{"compound": "trigonal Ta₃Co₂NiTe₆", "space_group": "#157", "method": "r2SCAN+rVV10", "remark": "the magnetic order is undecided", "total magnetic moment per atom [μB/atom]": 0.00}
{"compound": "HfTa8MoGa2", "space_group": "Cccm", "method": "DFT-r2SCAN", "total magnetic moment per atom [μB/atom]": 0.00}
{"compound": "monoclinic CuO", "space_group": "C2/c", "method": "LAK", "remark": "in its own antiferromagnetic order", "total magnetic moment per atom [μB/atom]": 0.00}
{"compound": "Zr11Rh4In9", "space_group": "Cmmm", "method": "DFT-r2SCAN", "total magnetic moment per atom [μB/atom]": 0.04}
{"compound": "orthorhombic FeNbW", "space_group": "#74", "method": "LAK", "total magnetic moment per atom [μB/atom]": 0.71}
{"compound": "monoclinic Zr₃MgSc₆", "space_group": "#11", "method": "DFT-r2SCAN", "total magnetic moment per atom [μB/atom]": 0.04}
{"compound": "orthorhombic ordered BaTa₂Se₁.₅S₂.₅", "space_group": "#26", "method": "r2SCAN+rVV10", "total magnetic moment per atom [μB/atom]": 0.00}
{"compound": "PbCuHgO4", "space_group": "Imma", "method": "r2SCAN+U", "total magnetic moment per atom [μB/atom]": 0.00}
{"compound": "Cd2AuPuO6", "space_group": "C2/m", "method": "r2SCAN+U", "total magnetic moment per atom [μB/atom]": 0.30}
{"compound": "tetragonal U₃Si₂C₂", "space_group": "#139", "method": "DFT-r2SCAN", "total magnetic moment per atom [μB/atom]": 0.21}
{"compound": "K3NpSe4", "space_group": "P2/c", "method": "r2SCAN+rVV10", "total magnetic moment per atom [μB/atom]": 0.00}
{"compound": "orthorhombic VTi₂O₆ (010) surface", "space_group": "#58", "system": "slab thickness = 9.9 Å", "method": "DFT-HSE06", "total magnetic moment per atom [μB/atom]": 0.11}
{"compound": "L10 HgPt", "method": "DFT-PBEsol", "total magnetic moment per atom [μB/atom]": 0.00}
{"compound": "CsTlCo2Cl8", "space_group": "P-1", "method": "r2SCAN+U+rVV10", "total magnetic moment per atom [μB/atom]": 0.00}
{"compound": "rhombohedral CuLi", "space_group": "#166", "method": "DFT-r2SCAN", "total magnetic moment per atom [μB/atom]": 0.00}
{"compound": "CeAg3Te3", "space_group": "R-3", "method": "r2SCAN+rVV10", "total magnetic moment per atom [μB/atom]": 0.14}
{"compound": "triclinic ordered MgTa₀.₀₆₂₅Nb₁.₉₃₇₅O₆", "space_group": "#1", "method": "DFT-r2SCAN", "total magnetic moment per atom [μB/atom]": 0.00}
{"compound": "orthorhombic Zr₂Sr₃O₇", "space_group": "#68", "method": "DFT-HSE06", "total magnetic moment per atom [μB/atom]": 0.00}
{"compound": "trigonal MgCeNaBr₆", "space_group": "#163", "method": "r2SCAN+U", "total magnetic moment per atom [μB/atom]": 0.11}
{"compound": "CaLa3Zn4", "space_group": "P4/mmm", "method": "DFT-r2SCAN", "total magnetic moment per atom [μB/atom]": 0.03}
{"compound": "rhombohedral GaSiAsO₅", "space_group": "#146", "method": "r2SCAN+rVV10", "total magnetic moment per atom [μB/atom]": 0.00}
{"compound": "monoclinic Al₄CoNb₂", "space_group": "#8", "system": "alternating spin-up and spin-down (110) planes", "method": "HSEsol", "total magnetic moment per atom [μB/atom]": 0.00}
{"compound": "tetragonal Pt₅CrP", "space_group": "#123", "system": "alternating spin-up and spin-down (100) planes", "method": "DFT-PBEsol", "total magnetic moment per atom [μB/atom]": 0.00}
{"compound": "trigonal InVSbF₆", "space_group": "#143", "system": "-1% (0001) biaxial strain", "method": "LDA+U", "total magnetic moment per atom [μB/atom]": 0.33}